Computed values

crystal & space group & method & bulk modulus [GPa] \\
\hline
PdY$_2$Si & Amm2, #38 & r2SCAN & 87 \\
RhNb$_8$ & I4/mmm, #139 & MACE-MPA-0 (machine-learned potential) & 199 \\